Calculated properties

Q: What does r²SCAN+rVV10 give for Rb$_{3}$OBr [Pm$\bar{3}$m] (remark: has imaginary modes; without LO-TO splitting)?
A: The highest optical phonon frequency at Γ is 204 cm⁻¹.

Q: What does PBEsol give for BaSrO2 [P-6m2] (-2% uniaxial strain along [11-20]) (remark: without LO-TO splitting)?
A: The highest optical phonon frequency at Γ is 453 cm⁻¹.

Q: What does HSE06 give for KIBr$_{2}$ [P6$_{3}$/mmc] (remark: without LO-TO splitting)?
A: The highest optical phonon frequency at Γ is 208 cm⁻¹.

Task: estimate the PET-OMat-S (machine-learned potential) result for Cu4SnGeS6 [Cm] (+1% biaxial strain in the (100) plane) (remark: without LO-TO splitting).
Answer: highest optical phonon frequency at Γ 345 cm⁻¹

Q: What does PET-OMAD-S (machine-learned potential) give for BeCd3Se2Te2 [Cmm2] (remark: without LO-TO splitting)?
A: The highest optical phonon frequency at Γ is 424 cm⁻¹.

Task: estimate the PBEsol result for KH$_{2}$PO$_{3}$S [Cm] (+3% equibiaxial strain in (001)) (remark: without LO-TO splitting).
Answer: highest optical phonon frequency at Γ 2474 cm⁻¹

Task: estimate the r²SCAN+rVV10 result for Tl$_{4}$O$_{3}$ [P2$_{1}$/m] (remark: without LO-TO splitting).
Answer: highest optical phonon frequency at Γ 423 cm⁻¹

Q: What does r²SCAN+U give for MnHfO$_{3}$ [R$\bar{3}$] (remark: without LO-TO splitting)?
A: The highest optical phonon frequency at Γ is 656 cm⁻¹.

Task: estimate the PBEsol result for NaAuGeSe$_{2}$ [P2/c] (remark: without LO-TO splitting).
Answer: highest optical phonon frequency at Γ 244 cm⁻¹

Task: estimate the r2SCAN result for Zn$_{4}$B$_{2}$S$_{6}$O$_{25}$ [P$\bar{3}$] (remark: without LO-TO splitting).
Answer: highest optical phonon frequency at Γ 1444 cm⁻¹

Task: estimate the PBEsol result for CdZn3Se2Te2 [R3m] (+0.75% uniaxial strain along [11-20]) (remark: without LO-TO splitting).
Answer: highest optical phonon frequency at Γ 222 cm⁻¹

Task: estimate the r2SCAN result for Cd3AsBr2Cl [Pm, no. 6] (fixed Cd3SbBr2Cl cell) (remark: without LO-TO splitting).
Answer: highest optical phonon frequency at Γ 233 cm⁻¹